First-principles data

| Formula | Symmetry | System | Functional | Remark | Result |
|---|---|---|---|---|---|
| Ag2 Sn1 Te4 Zn1 | I-4 | interstitial H, in the growth regime where the defect forms most readily | r²SCAN+rVV10 with HSE06 band edges | - | formation energy with Fermi level at valence band top (charge +1) 1.26 eV; formation energy with Fermi level at valence band top (charge -1) 2.46 eV |
| Rh7 V3 (100) surface | C2/m | 13.3 Å thin film | r²SCAN+rVV10 | - | density of states within about 0.2 eV of the Fermi level 0.848 states/eV per atom |
| Ga5 Ru1 Sc1 | P4/mmm | - | r²SCAN | - | states at the Fermi level per eV per atom of its element (Sc 3d) 0.45; states at the Fermi level per eV per atom of its element (Ru 4d) 0.64; states at the Fermi level per eV per atom of its element (Ga 4s) 0.033; states at the Fermi level per eV per atom of its element (Ga 4p) 0.21 |
| Al2 Bi1 Sb1 | I-42d | Sb self-interstitial | r²SCAN+rVV10 with HSE06 band edges | further charges may be stable | transition level above valence band (+2/+1) 0.31 eV; transition level below conduction band (+2/+1) 0.96 eV; transition level above valence band (+1/0) 0.42 eV; transition level below conduction band (+1/0) 0.85 eV |
| Mo1 Ru1 W2 | Fm-3m | - | vdW-DF-C09 | - | energy of formation 0.17 eV/atom |
| Gd1 K1 O3 Pd1 (100) surface | C2/m | 18.8 Å thin film | HSE | - | theoretical band gap 2.45 eV |
| 4H-tin disulfide | P6_3mc | N-on-S substitution, Wyck. 2b, frac. coords. 1/3 2/3 0.38 | HSE | - | transition level above valence band (+3/+1) 0.78 eV; transition level below conduction band (+3/+1) 1.37 eV; transition level above valence band (+1/0) 1.18 eV; transition level below conduction band (+1/0) 0.98 eV; transition level above valence band (0/-1) 1.36 eV; transition level below conduction band (0/-1) 0.79 eV |
| Ge1 O6 Rh1 Sb1 | P-31c | - | r²SCAN | - | nearest neighbours (Ge–O) 1.89 Å; nearest neighbours (Sb–O) 1.98 Å; nearest neighbours (Rh–O) 2.08 Å |
| Al6 Ge5 | R-3c | As-on-Ge substitution, growth environment most conducive to this defect, lattice site 12c (0, 0, 0.14) | r²SCAN with HSE06 band edges | - | formation energy with Fermi level at valence band top (charge +1) 0.29 eV; formation energy with Fermi level at valence band top (charge 0) 1.11 eV |
| Al2 Gd6 Ge1 S14 | P3 | - | r²SCAN | - | field gradient Vzz (Ge) -1.09 ×10²¹ V/m²; field gradient's asymmetry (Ge) 0.00; quadrupole coupling size (Ge) 5.19 MHz; highest NQR line (Ge) 0.864 MHz |
| Ba5 Sb2 | C2/c | - | HSE | - | theoretical least direct gap 0.18 eV; theoretical band gap with spin-orbit coupling 0.16 eV |
| PbUF6 | Fm-3m | - | r²SCAN+U | - | site moments (U) 1.67 μB |
| Ba2 Se2 Si1 Te2 | P2_1/m | - | r²SCAN+rVV10 | - | rms displacement at 298 K (Ba, a) 0.134 Å; rms displacement at 298 K (Ba, b) 0.126 Å; rms displacement at 298 K (Ba, c) 0.112 Å; rms displacement at 298 K (Si, a) 0.111 Å; rms displacement at 298 K (Si, b) 0.106 Å; rms displacement at 298 K (Si, c) 0.112 Å |
| SiO2(100) (P4_12_12) grown on cubic CdS(110) | - | - | r²SCAN+rVV10 | - | shortest distance across 2.13 Å |
| Au1 La2 Rh3 | R-3m | - | r²SCAN | - | shear modulus 40.5 GPa; Young's modulus 111 GPa; Poisson ratio 0.37; density 11.2 g/cm³; hydrostatic bulk modulus 137 GPa; universal anisotropy index 0.54 |
| Bi1 H1 Sr1 Zn1 | P3m1 | - | HSE | - | theoretical band gap 1.11 eV |
| Ag2 Ga1 Te3 | Imm2 | - | r²SCAN | - | bulk modulus 45 GPa |
| Ge1 Ni1 Pd1 Si1 Sr1 | Pma2 | - | HSE | - | volume 17.8 Å³/atom |
| Mg4MnN4 | P-1 | - | r²SCAN | - | distance to the next valence band of its spin 1.05 eV |
| hexagonal Mg(10-10) grown on orthorhombic BiTi8O7(010), fit 2 | - | - | r²SCAN+rVV10 | - | work of separation 1.19 J/m²; shortest distance across 2.36 Å; contact potential 0.623 eV |
| Na2Tl2PtO6 | C2/m | - | r²SCAN | - | hole mass (along b) 1.5 m_e; hole mass (at 2° from a) 2.5 m_e; hole mass (at 2° from the normal to the ab plane) 12 m_e |
| non-crystalline Se0.54Si0.19Te0.17Ge0.1 | - | - | r²SCAN+rVV10 | a learned potential made the glass | density 3.913 g/cm³; Young's modulus 13.017 GPa; mean coordination 2.577; mean bond length 2.383 Å; formation energy -0.257 eV/atom |
| Al1 B6 O18 Sr6 Y1 | R-3 | B vacancy defect | HSE | further charges may be stable | transition level above valence band (+2/+1) 0.86 eV; transition level below conduction band (+2/+1) 5.96 eV; transition level above valence band (+1/0) 2.28 eV; transition level below conduction band (+1/0) 4.54 eV; transition level above valence band (0/-1) 2.43 eV; transition level below conduction band (0/-1) 4.39 eV |
| F1 Mg6 N1 Si1 Sn1 | F-43m | - | HSE | - | volume 16.4 Å³/atom |